DFT results

Calculations on HfNb2Ni6Ga3 [Immm] with HSE06 yield a cell volume of 318.7 Å³ and a number of atoms in the cell of 24. With revTPSS, we obtain for Y2In [P63/mmc, no. 194] a cell volume of 166.1 Å³ and a number of formula units Z of 2. With PBEsol, we obtain for cubic antiperovskite Ba3NSb [Pm-3m] a cell volume (Z = 1) of 164.6 Å³ and a volume per atom of 32.92 Å³. With r²SCAN+rVV10, we obtain for MnHf3Se8 [R-3m, no. 166] a cell volume (hexagonal axes) of 893.9 Å³ and a number of atoms in the cell of 36. With r2SCAN, we obtain for Nb2WSi4Ge2 [C2, no. 5] a cell volume of 264.0 Å³ and a number of formula units Z of 2. Calculations on ThPaB4C2 [Pmm2] with PBEsol yield a cell volume of 92.16 Å³, a number of formula units Z of 1 and a volume per atom of 11.52 Å³. With r2SCAN, we obtain for HfTi2Ir [Immm, no. 71] a cell volume (Z = 2) of 136.9 Å³ and a volume per atom of 17.11 Å³. Calculations on MgCd3Te4 [P-43m, no. 215] with PBEsol yield a cell volume of 272.5 Å³, a number of atoms in the cell of 8 and a volume per atom of 34.06 Å³. Calculations on Ag5Pb2O6 [P-31m, no. 162] with r2SCAN yield a cell volume (13 atoms) of 198.5 Å³. With LAK, we obtain for CaIr2SiPb [I4mm, no. 107] a cell volume of 207.0 Å³ and a number of atoms in the cell of 10. With BLYP, we obtain for CaAuP [P63/mmc, no. 194] a cell volume (Z = 2) of 134.9 Å³. With PBEsol, we obtain for Rb3KMg2Pb2 [Pm, no. 6] a cell volume (8 atoms) of 333.2 Å³. Calculations on TlSbTe2 (thallium antimony ditelluride) [P-3m1, no. 164] with r²SCAN+rVV10 yield a cell volume of 135.4 Å³ and a number of formula units Z of 1. With PBEsol, we obtain for low cristobalite (silicon(IV) oxide) a cell volume of 179.2 Å³ and a number of formula units Z of 4. With PBEsol, we obtain for Pt2ZnGa2 [P-3m1] a cell volume of 79.96 Å³, a number of atoms in the cell of 5 and a volume per atom of 15.99 Å³. Calculations on GaMg3 [Pm-3m, no. 221] with r2SCAN yield a cell volume of 79.68 Å³, a number of formula units Z of 1 and a volume per atom of 19.92 Å³. Calculations on SnVO3F [C2/c, no. 15] with r²SCAN+rVV10 yield a cell volume (48 atoms) of 571.7 Å³ and a volume per atom of 11.91 Å³. With r2SCAN, we obtain for CuZrTaS5 [Cmc21, no. 36] a cell volume (32 atoms) of 720.3 Å³. Calculations on Al2In2N2PAs [Cm, no. 8] with PBEsol yield a cell volume (Z = 2) of 284.8 Å³. With MS0, we obtain for Ti3NbN [Pm-3m, no. 221] a cell volume of 72.72 Å³ and a number of atoms in the cell of 5. With PET-OMat-S (machine-learned potential), we obtain for Sr3Cu2Ge3 [Cmcm] a cell volume (Z = 4) of 802.4 Å³. With PET-OMat-S (machine-learned potential), we obtain for TiTa3NbC5 [R3m, no. 160] a cell volume (hexagonal axes, 30 atoms) of 332.5 Å³ and a volume per atom of 11.08 Å³. With r2SCAN, we obtain for CsKRb3F5 [Cm, no. 8] a cell volume (20 atoms) of 451.5 Å³. With r2SCAN, we obtain for NaCaAt3 [R3c, no. 161] a cell volume (hexagonal axes) of 1286 Å³ and a number of formula units Z of 6. Calculations on Cd4S3Se [Amm2, no. 38] with Stillinger-Weber (force field) yield a cell volume of 408.3 Å³ and a number of atoms in the cell of 16. Calculations on ZrGeO4 [Cmmm] with MACE-MPA-0 (machine-learned potential) yield a cell volume (Z = 2) of 138.4 Å³ and a volume per atom of 11.53 Å³. With r2SCAN, we obtain for ZnSe (zinc monoselenide) [P3m1, no. 156] a cell volume (20 atoms) of 454.8 Å³. With LDA, we obtain for Sn2Ge3S2Te3 [Cm, no. 8] a cell volume of 499.4 Å³, a number of formula units Z of 2 and a volume per atom of 24.97 Å³. With r²SCAN+U, we obtain for Ni2FeF7 [P4/mmm, no. 123] a cell volume (10 atoms) of 135.2 Å³. Calculations on Ba5Ga5Bi [P-6m2] with r2SCAN yield a cell volume of 345.7 Å³ and a number of formula units Z of 1. With PBE0, we obtain for MgTiF6 [Fm-3m] a cell volume of 456.0 Å³ and a number of atoms in the cell of 32. With r2SCAN, we obtain for GdMg5Sb4 [P-3m1, no. 164] a cell volume of 269.3 Å³ and a number of formula units Z of 1.